Simulation summary

tetragonal ScNbRuIn (P4mm, #99)
functional: DFT (r2SCAN)
unit-cell volume: 74.76 Å³
number of atoms in the cell: 4